Simulation summary

AlRh₅Mg₂Si₂ in P4/mbm by r²SCAN -> convex hull distance ΔE_hull 46 meV/atom, cohesive energy 5.18 eV per atom, N(EF) 0.24 per eV per atom, bare Sommerfeld coefficient 5.8 mJ/(mol K²), density 7.40 g cm⁻³